MgScVS4 (No. 91)
functional: r2SCAN+rVV10
remark: the magnetic order is undecided
maximum local magnetic moment: 1.72 μ_B
magnetisation μ0M: 0.16 T
energy change from FM to the most stable non-FM ordering: 0.6 meV per magnetic atom

CsLiPuCl5 (No. 15)
functional: r2SCAN+rVV10
theoretical E_gap: 0.93 eV

C12H9ClMnN8 (No. 2)
functional: r2SCAN+rVV10
second-order elastic constant C45: 2.0 GPa
second-order elastic constant C46: 3.0 GPa
second-order elastic constant C56: 0.8 GPa

fcc Al (111)/A15 Nb3Te (111)
functional: r2SCAN+rVV10
ideal work of separation (W_sep): 3.21 J/m²
shortest nearest-neighbor distance across the interface: 2.71 angstrom
contact potential difference Φ(Al) − Φ(Nb3Te): 0.471 eV

CsSb4O6I (No. 191)
functional: r2SCAN+rVV10
magnetic moment: 0.00 μB/atom

MnSn (No. 198)
functional: PBEsol
volume: 16.4 Å³/atom

Fe3Co4Al (R-3m)
functional: r2SCAN
shear modulus: 122 GPa
elastic modulus: 306 GPa

CaSc5Au6 (No. 71)
functional: r2SCAN
DOS(EF) (with SOC): 0.64 per eV per atom